formula, symmetry, method, result
Ba2Zn2In, Immm, r²SCAN, unit cell volume (Z = 2) 317.0 Å³; volume per atom 31.70 Å³
CaHf15C8N8, Pm, LDA, cell volume V 374.1 Å³; number of atoms in the cell 32; volume per atom 11.69 Å³
Pb₅S₄Se, "C2/m, #12", PBEsol, unit cell volume 524.6 Å³; number of formula units Z 2
DySBr, "R3̄m, #166", PBE, volume of the unit cell (hexagonal axes) 562.3 Å³; number of formula units Z 6; volume per atom 31.24 Å³
osmium ditelluride (OsTe₂), "Pa3̄, #205", r²SCAN, cell volume (12 atoms) 267.4 Å³
MgCdZn₂Te₃Se, "Cm, #8", PET-OMAD-S (machine-learned potential), unit cell volume 466.5 Å³; number of formula units Z 2
InAl₃Sb₄, "P4̄3m, #215", optB88-vdW, unit cell volume 255.0 Å³; number of formula units Z 1
Sc₂ZrTa₂C₄, "R3̄m, #166", r²SCAN, "unit cell volume (hexagonal axes, Z = 3) 360.2 Å³"
Ca3SiN3, R-3, MACE-MPA-0+D3(BJ) (machine-learned potential), unit cell volume (hexagonal axes) 619.0 Å³; number of formula units Z 6
KZrS2F, Pnma, r2SCAN+rVV10, unit-cell volume (20 atoms) 476.8 Å³; volume per atom 23.84 Å³
Y₂Sc₂GaN₅, "Immm, #71", r²SCAN, unit-cell volume (20 atoms) 249.6 Å³
BaLa₂ZrO₆, "P2₁/c, #14", PBEsol, volume of the conventional unit cell 335.6 Å³; number of formula units Z 2